1. InCrBr3 (C2/c): r²SCAN+rVV10 volume of the unit cell 580.2 Å³, number of atoms in the cell 20
2. Zr6IrSe2 (P-62m): DFT (r2SCAN) unit cell volume 180.5 Å³, number of atoms in the cell 9, volume per atom 20.06 Å³
3. BeTiN2 (C2/m): r²SCANh unit cell volume 139.8 Å³, number of atoms in the cell 16
4. Ba2Cu3Se2O2 (I4/mmm): DFT-PBEsol cell volume V 320.3 Å³, number of formula units Z 2
5. Al4Si9P3 (P-4m2): DFT (r2SCAN) unit cell volume 329.8 Å³, number of formula units Z 1
6. Fr2PdH6 (Fm-3m): r²SCAN+SOC volume of the conventional unit cell 768.1 Å³, number of atoms in the cell 36
7. wurtzite LiF (P63mc): PET-OMat-S (machine-learned potential) unit cell volume 41.31 Å³, number of formula units Z 2, volume per atom 10.33 Å³
8. NdAlGe (I41md): DFT (LDA) volume of the conventional unit cell (12 atoms) 252.8 Å³
9. SbAsF8 (P1): r²SCAN+D4 unit cell volume (Z = 1) 153.6 Å³
10. AlIn2GaN2As2 (P2): MACE-MPA-0 (machine-learned potential) volume of the conventional unit cell 150.7 Å³, number of formula units Z 1
11. KC8 (Pmmm): DFT (r2SCAN) unit cell volume 112.7 Å³, number of atoms in the cell 9
12. Ca3MgTe4 (Pm-3m): r²SCAN+rVV10 unit cell volume (Z = 1) 245.2 Å³
13. Sr3CuAl5 (P-62m): DFT (r2SCAN) volume of the unit cell 240.1 Å³, number of formula units Z 1
14. K2PdBr4 (P4/mmm): DFT (r2SCAN) unit-cell volume 238.0 Å³, number of formula units Z 1, volume per atom 33.99 Å³
15. Fr2NaTbBr6 (Fm-3m): r²SCAN+rVV10 volume of the conventional unit cell (40 atoms) 1432 Å³
16. TaWMo2P4 (Pmm2): DFT-PBE cell volume (8 atoms) 119.3 Å³
17. TaTiCo6 (P-6m2): PET-OMat-S (machine-learned potential) unit cell volume 94.06 Å³, number of formula units Z 1
18. Ta2RhS6 (C2/m): r²SCAN+rVV10 cell volume V (18 atoms) 345.8 Å³
19. Mg2GeZn2O5 (R3m): DFT-PBEsol conventional cell volume (hexagonal axes) 377.0 Å³, number of atoms in the cell 30, volume per atom 12.57 Å³
20. Ba2CdAmO6 (Fm-3m): DFT (r2SCAN) cell volume 631.2 Å³, number of atoms in the cell 40
21. TaWMo2 (C2/m): hybrid DFT (HSE06) unit cell volume (Z = 2) 128.5 Å³
22. YScRuAg (P4mm): r²SCAN+SOC cell volume V (4 atoms) 79.53 Å³
23. PtAu (P4/mmm): PET-MAD-S 1.6 (machine-learned potential) (remark: doubtful: it relaxed to a cell whose proportions differ from the given one's by over 8%) unit cell volume 32.96 Å³, number of formula units Z 1, volume per atom 16.48 Å³
24. Cu5Mn4F18 (P21/c): DFT (r2SCAN) volume of the conventional unit cell (Z = 2) 652.9 Å³